Simulation summary

Compound	Symmetry	System	Functional	Remark	Result
Nb2NClF6	Pma2	-	r2SCAN+D4	-	crystal density 3.40 g cm⁻³
GdCo3Be2	P6/mmm	-	r²SCAN	-	crystal density 7.82 g cm⁻³; energy of cohesion 4.45 eV/atom; DOS at the Fermi level 0.38 per eV per atom
K3CuMo2O8	P21/c	element: O	r²SCAN	-	mean screening shift of the O 1s core level 1.38 eV
Sb2SeTe2	R3m	2D slab, 2-layer stack	r2SCAN+D4	doubtful	surface electron affinity (EA) 4.87 eV